DFT results

When ZnIn2GeN4 (space group No. 31) (temperature: 300, grain: 20) is calculated with Boltzmann equation in r2SCAN+rVV10, the average lattice thermal conductivity at 300 K from the Boltzmann transport equation with r2SCAN is 34.75 W/(m·K), the lowest directional κ_L at 300 K (r2SCAN, phonon BTE) is 33.08 W/(m·K), the highest-to-lowest directional ratio of lattice thermal conductivity κ_l at 300 K obtained by solving the BTE with r2SCAN force constants is 1.15, the mean relative spectral width of the phonon modes at 300 K from Boltzmann transport theory at the r²SCAN level is 0.65 %, the relative coherence contribution to the lattice thermal conductivity at 300 K (BTE, r2SCAN) is 0.37 % and the average lattice thermal conductivity at 300 K for a grain size of 20 nm (r2SCAN+rVV10) is 5.3 W/(m·K). We ran Boltzmann equation in r2SCAN+rVV10 on ScAsTe3 (space group No. 160) (temperature: 300) and found that its average lattice thermal conductivity at 300 K from the Boltzmann transport equation with r2SCAN is 2.22 W/(m·K), its lowest directional κ_L at 300 K (r2SCAN+vdW) is 0.97 W/(m·K), its highest-to-lowest directional ratio of lattice thermal conductivity κ_l at 300 K obtained by solving the BTE with r2SCAN force constants is 2.91, its mean fractional phonon linewidth ⟨Γ/ω⟩ at T = 300 K from vdW-corrected r²SCAN is 2.6 % and its relative coherence contribution to the lattice thermal conductivity at 300 K (BTE, r2SCAN) is 5.50 %. When NaCoGe2O6 (space group No. 162) (temperature: 300) is calculated with Boltzmann equation in r2SCAN, the average lattice thermal conductivity at 300 K from the Boltzmann transport equation with r2SCAN is 15.28 W/(m·K), the κ_lat along the lowest-conductivity axis (T = 300 K, r²SCAN) is 1.75 W/(m·K), the lattice thermal conductivity anisotropy κ_max/κ_min at 300 K (r2SCAN) is 12.6, the r2SCAN average phonon linewidth-to-frequency ratio at 300 K is 1.3 % and the relative coherence contribution to the lattice thermal conductivity at 300 K (BTE, r2SCAN) is 3.37 %. We ran Boltzmann equation in r2SCAN+rVV10 on LuBiPo3 (space group No. 160) (temperature: 300) and found that its average lattice thermal conductivity at 300 K from the Boltzmann transport equation with r2SCAN is 1.57 W/(m·K), its lowest directional κ_L at 300 K (r2SCAN+vdW) is 0.85 W/(m·K), its highest-to-lowest directional ratio of lattice thermal conductivity κ_l at 300 K obtained by solving the BTE with r2SCAN force constants is 2.26, its mean fractional phonon linewidth ⟨Γ/ω⟩ at T = 300 K from vdW-corrected r²SCAN is 1.6 % and its relative coherence contribution to the lattice thermal conductivity at 300 K (BTE, r2SCAN) is 2.81 %.